First-principles data

r2SCAN run on Yb7As3 (space group P63mc) finished: net magnetic moment = 2.63 μB/formula unit
r2SCAN run on Ta2N (space group P-31m) finished: net magnetic moment = 0.00 μB/formula unit
r2SCAN+rVV10 run on CoPtGa₂Te₆ (space group P3̄1m, No. 162) finished: net magnetic moment = 0.00 μB/formula unit
r2SCAN run on Rb₂TlInH₄ (space group Amm2, No. 38) finished: net magnetic moment = 0.00 μB/formula unit
r2SCAN run on Zr₃Ti₂Si₃ (space group P6₃/mcm, No. 193) finished: net magnetic moment = 0.00 μB/formula unit
r2SCAN+U run on Li₇Ni₂Cl₁₁ (space group C2/m, No. 12) (remark: the magnetic order is undecided) finished: net magnetic moment = 4.0 μB/formula unit
r2SCAN run on Mg2VN3 (space group Cmc21) finished: net magnetic moment = 0.00 μB/formula unit
HSE06 run on CsTcBr₃ (space group Pm3̄m, No. 221) finished: net magnetic moment = 0.00 μB/formula unit
r2SCAN0 run on tetragonal LiYF₄ finished: net magnetic moment = 0.00 μB/formula unit
r2SCAN+D3 run on Ti₂N₂BrCl (space group Pmm2, No. 25) finished: net magnetic moment = 0.00 μB/formula unit
PBEsol run on HfNF (space group P2₁/c, No. 14) finished: net magnetic moment = 0.00 μB/formula unit
PBEsol run on Ti2Ag (space group P2/m) (remark: doubtful; another spin order may be lower) finished: net magnetic moment = 0.64 μB/formula unit
HSE06 run on Ag₂ZnGeTe₂S₂ (space group C2, No. 5) finished: net magnetic moment = 0.00 μB/formula unit
LDA+SOC run on FeCu3 (space group I4/mmm) (remark: another spin order may be lower) finished: net magnetic moment = 2.70 μB/formula unit
r2SCAN+rVV10 run on GdIn₁₁Ge₆Te₃₅Se (space group P1, No. 1) (remark: the magnetic order is undecided) finished: net magnetic moment = 7.00 μB/formula unit
PBE run on La₄O₅Se (space group P3̄m1, No. 164) finished: net magnetic moment = 0.00 μB/formula unit